Calculated properties

With HSE, we obtain for RbAcTe2 [R-3m] a computed electronic band gap of 2.5 eV.
Calculations on Ti4InC3 [R-3m, #166] with r²SCAN yield a volume per atom of 13 Å3/atom.
Calculations on MgPd3O4 [P-43n] with r²SCAN yield a D_calc of 7.41 g/cm3, an energy above the lowest-energy combination of other phases of 63 meV per atom and a cohesive energy (E_coh) of 4.29 eV per atom.
With GGA-PBEsol, we obtain for epsilon-TiH2 [I4/mmm] (+2.25% shear strain between [001] and [110]) a softest optical mode frequency at q = 0 (negative if unstable) of 1134 1/cm, an electron-phonon mass enhancement parameter λ of 0.248 and an electron MFP at 300 K of 7.493 nm.
Calculations on NaMg2AgP [P4/nmm, #129] with r2SCAN+rVV10, for the best-conducting or the mean polarisation yield an energy of the first plasmon for the polarisation of highest conductivity or averaged over polarisations of 12.15 eV.
Calculations on CuSe2Br [P21/c] with r2SCAN+rVV10 yield a D_calc of 5.00 g/cm3, an energy above the lowest-energy combination of other phases of -23 meV per atom and a cohesive energy (E_coh) of 2.99 eV per atom.
With r²SCAN, we obtain for cesium hexafluoroplatinate(IV) [P-3m1, #164] a computed electronic band gap of 3.3 eV.
Calculations on CsCrF3 [P4/mmm] with r2SCAN+U yield a volume per atom of 16 Å3/atom.